First-principles data

r²SCAN run on Hf₇OsO₁₆ (No. 1) finished: total magnetic moment per formula unit = 0.00 μB
r²SCAN run on Mg₂CdZn₂S₅ (No. 36) finished: total magnetic moment per formula unit = 0.00 μB